Calculated properties

* HfTiNiRh (F4̄3m, No. 216): r2SCAN meta-GGA Poisson ratio 0.45, D_calc 10.5 g cm⁻³, hydrostatic bulk modulus 173 GPa